At the HSE06+D3(BJ) level, ScAsSeTe2 in R-3m, rhombohedral (with the lattice vectors of ScSbSeTe2) shows a calculated bandgap of 0.68 eV.

At the r²SCAN with spin–orbit coupling level, V4Ru3Pt2 in C2/m, monoclinic shows a magneto-crystalline anisotropy energy density K_MCA of 0.53 MJ/m³, a hardness parameter κ of 3.93, a theoretical maximum energy product of 9 kJ/m³ and a μ₀M_spin of 0.21 T.

According to r2SCAN, NbP2 in C2/m (+3% biaxial strain in the (001) plane, other dimensions held) has a nearest-neighbor distance averaged over all atoms of 2.505 Å, a distance from phosphorus to the closest atom in its first coordination shell of 2.234 Å and a maximum distance from P to its first-shell neighbors of 3.011 Å.

At the r2SCAN level, Zr3IrGa3 in Cmcm shows a colour parameter L* of 76, an a* value of 0.00, a b* of 7 and a chroma C* of 7.

At the r²SCAN+rVV10 level, Li3Y3USe8 in R-3m shows an effective mass of electrons of 8.60 m_e.

According to r²SCAN+rVV10, FeS in Cmc21 has a ρ_calc of 4.93 g/cc, an energy relative to competing phases of 24 meV per atom and an E_coh of 4.51 eV atom⁻¹. Experiment gives FeS (NiAs type, P63/mmc) a cohesive energy of 4.14 eV per atom. Experiment gives FeS (troilite, P-62c) a density of 4.839 g/cm³ (X-ray density).

According to r²SCAN with HSE06 band edges, P replacing S in zinc-blende magnesium sulfide has a zero-phonon line energy E_ZPL for capture of an electron by the defect with charge 0 of 2.37 eV, a relaxation energy for electron capture in charge state 0 of 0.66 eV, an average phonon energy for electron capture in charge state 0 of 39 meV, a lower bound to the Huang-Rhys S factor for electron capture at a centre in charge state 0 of 16.7 and an emission peak energy for radiative electron capture in charge state 0 of 1.72 eV.

At the r²SCAN+SOC level, the (110) LaPd2GeSb surface in P4/nmm, tetragonal (slab thickness = 6.7 Å) shows a N(E) within ~0.2 eV of E_F of 0.733 states/eV per atom.

According to PBEsol+DMFT, a neutral W monovacancy (site 1 of 2) in TiTa3W2N6 in P3m1, trigonal (48-atom supercell) has a largest lasting magnetic moment of any d shell in the paramagnetic regime of 0.220 μB and a maximum equal-time d-shell moment of 1.418 μB.

At the r²SCAN with HSE06 band edges level, a S monovacancy in CuGa2AsS2 in I-4m2, tetragonal (at the chemical potential limit most favorable to the defect) shows a formation energy with the Fermi level at midgap of 2.12 eV.

At the r2SCAN level, LaMnN2 in Pmmn, orthorhombic (evaluated at temperature T = 600 K) shows a κ_ph ∥ a of 3.3 W/(m·K), a κ_ph ∥ b of 6.1 W/(m·K) and a c-axis phonon thermal conductivity k_ph of 3.0 W/(m·K).

At the r2SCAN level, Ba4FeGa2S6F4 in Pnma, orthorhombic shows a hole effective mass along the c axis of 18 m_e and a hole effective mass along [100] of 42 m_e.

According to r2SCAN, HfPtSi2 in Cmcm, orthorhombic (remark: metallic, and in good metals electrons carry most of the heat) has a K/G of 2.20, a v_l of 5.03 km/s, a S-wave velocity V_S of 2.67 km/s, an average sound speed v_avg of 2.99 km/s, a Debye temperature θ_D of 352 K and a minimum lattice thermal conductivity κ_min of 0.90 W/(m·K).

At the PBEsol level, the (100) BaSrMg2Bi4 surface in I4mm, tetragonal (slab thickness = 6.9 Å) shows a nearest-neighbor distance averaged over all atoms of 3.098 Å, a separation of the film's two opposite outermost atomic planes of 5.094 Å and a shortest interatomic distance of 2.787 Å.

At the r²SCAN+rVV10 level, C14H10ClNO2 in Cc, monoclinic shows a magnitude of the Cl quadrupole coupling constant of 68.7 MHz and a highest nuclear quadrupole resonance frequency of chlorine of 34.4 MHz.

According to CHGNet 0.3.0 (machine-learned potential), Mn4Ni5 in I4/mmm, tetragonal (under biaxial strain of +1.5% in the (001) plane) (remark: not the ground state) has an energy relative to the unstrained structure of 1.398 meV per atom and a mean biaxial stress (tension positive) of 1.388 GPa.

According to PBEsol with spin–orbit coupling, Rh3Tl2S2 in R-3m has a plasma frequency of 2.9 eV, a square root of the mean-square Fermi velocity of 0.28 ×10⁶ m/s, a logarithmic average phonon frequency ω_log of 12 meV, a ħω̄_2 of 17 meV, an electron-phonon coupling constant λ times mean square phonon energy of 230 meV² and a phonon energy at which the cumulative electron-phonon coupling λ(ω) reaches half its total of 11 meV.

At the PBEsol with spin–orbit coupling level, Hf2Ag in I4/mmm shows a resistivity ρ_a at T = 300 K of 21 μΩ cm and a resistivity parallel to c at 300 K of 19 μΩ cm.

According to HSE06 with spin–orbit coupling, p-type conduction in AgCd2GaS4 in I-42m, tetragonal has a largest ratio of power factor to scattering time at 300 K of 16 ×10¹⁰ W/(m K² s), a largest ratio of power factor to scattering time at 600 K of 39 ×10¹⁰ W/(m K² s) and a largest ratio of power factor to scattering time at 900 K of 53 ×10¹⁰ W/(m K² s).

At the r2SCAN level, Ba2LuO3Cl in P4/nmm, tetragonal shows a lowest zone-center optical phonon frequency (negative if imaginary) of 37.51 1/cm, an average ε_∞ of 3.677, a mean long-wavelength refractive index of 1.918 and a n_e − n_o of 0.015.

At the r2SCAN level, α-sodium metavanadate shows a mean Bader charge on sodium atoms of 0.90 e, a mean Bader charge on vanadium atoms of 2.26 e and a mean Bader charge on oxygen atoms of -1.05 e.

According to r2SCAN, La2IrGa in P21/m has a DOS at the Fermi level of 0.80 per eV per atom.

At the r²SCAN+rVV10 level, Tl2WO4 (thallium tungstate) in P212121, orthorhombic shows a magnetic moment of 0.00 μB per atom.

According to r²SCAN+rVV10, NaMgAs(101) grown on orthorhombic CsPbBr3(010) has a work of separation of 0.681 J/m^2, a minimum interfacial distance of 2.62 Å and an interface dipole of -1.62 eV.